{"formula": "BGaN3Sc", "sg": "P-3m1, #164", "xc": "PBE", "unit-cell volume (Z = 2) [Å³]": 133.2}
{"formula": "Ni8RhSc3", "sg": "R3m, #160", "xc": "r2SCAN", "unit-cell volume (hexagonal axes, Z = 3) [Å³]": 466.9, "volume per atom [Å³]": 12.97}
{"formula": "Fe2LaPb", "sg": "P6_3/mmc, #194", "xc": "PBEsol", "unit-cell volume [Å³]": 170.9, "number of atoms in the cell": 8}
{"formula": "GeO3Pb", "sg": "R-3, #148", "xc": "r2SCAN", "unit-cell volume (hexagonal axes) [Å³]": 483.0, "number of formula units Z": 6, "volume per atom [Å³]": 16.10}
{"formula": "CMoNb", "sg": "P3m1, #156", "xc": "r2SCAN", "unit-cell volume [Å³]": 39.78, "number of atoms in the cell": 3}
{"formula": "CrO8Ti2V2", "sg": "P1, #1", "xc": "r²SCAN+U", "unit-cell volume (26 atoms) [Å³]": 268.8}
{"formula": "OS4Sn5", "sg": "I4/mmm, #139", "xc": "PBEsol", "unit-cell volume [Å³]": 442.4, "number of formula units Z": 2}
{"formula": "TaW", "sg": "P2/m, #10", "xc": "PBEsol", "unit-cell volume [Å³]": 132.1, "number of atoms in the cell": 8}
{"formula": "Ge7Pb3Sn6", "sg": "Pm, #6", "xc": "r2SCAN", "unit-cell volume (16 atoms) [Å³]": 492.1, "volume per atom [Å³]": 30.76}
{"formula": "Al5Rh", "sg": "I4/mcm, #140", "xc": "LDA", "unit-cell volume [Å³]": 385.5, "number of atoms in the cell": 24, "volume per atom [Å³]": 16.06}
{"formula": "CoPt2Fe", "sg": "R-3m", "xc": "PBEsol", "remark": "doubtful", "unit-cell volume (hexagonal axes, 12 atoms) [Å³]": 159.4}
{"formula": "cubic perovskite BaO3Zr", "xc": "PBEsol", "unit-cell volume (Z = 1) [Å³]": 73.07}